Simulation summary

Rh7Ga [Fm-3m], in the unit cell of Co7Ga | PET-OMat-S (machine-learned potential) | lowest zone-center optical phonon frequency (negative if imaginary) 158.3 cm^-1
MgLuZn [P-62m] | PET-OMat-S (machine-learned potential) | lowest zone-center optical phonon frequency (negative if imaginary) 68.52 cm^-1
YAuIn [P-62m] | HSE06 hybrid DFT | lowest zone-center optical phonon frequency (negative if imaginary) 69.62 cm^-1
TiSe2 (titanium diselenide) [Pbcn], (001) biaxial strain, ε_∥ = -2.4%, ε_⊥ = 0 | GFN1-xTB (tight binding) (remark: doubtful: it relaxed to a cell whose proportions differ from the given one's by over 8%) | lowest zone-center optical phonon frequency (negative if imaginary) 68.52 cm^-1
ZrAgZn2 [Fm-3m] | optB88-vdW | lowest zone-center optical phonon frequency (negative if imaginary) 138.0 cm^-1
GaSeF [R3m], at 6 GPa | DFT-LDA | lowest zone-center optical phonon frequency (negative if imaginary) 141.3 cm^-1
MnSTe [F-43m], in the unit cell of ReSTe | PET-OMat-S (machine-learned potential) | lowest zone-center optical phonon frequency (negative if imaginary) 82.28 cm^-1
SrCaBr2 [R-3m], +3% strain applied along the [1-100] axis | HSE06 hybrid DFT | lowest zone-center optical phonon frequency (negative if imaginary) 27.51 cm^-1
Ge3Si [Pmma] | DFT-LDA | lowest zone-center optical phonon frequency (negative if imaginary) 73.36 cm^-1
CdGaSbTe [R3m], +2.25% (0001) biaxial strain | DFT-LDA | lowest zone-center optical phonon frequency (negative if imaginary) 34.78 cm^-1
NbAu4 [I4/m], -2.4% strain along the [001] axis, no transverse cell relaxation | HSE06 hybrid DFT | lowest zone-center optical phonon frequency (negative if imaginary) 87.20 cm^-1
Cd3Zn2Se2Te3 [R3m], (0001) biaxial strain, ε_∥ = +1.5%, ε_⊥ = 0 | DFT (PBEsol) | lowest zone-center optical phonon frequency (negative if imaginary) 24.51 cm^-1